[HSE06] tetragonal YAg16In7B8S32 (#82): volume of the conventional unit cell = 2618 Å³, number of formula units Z = 2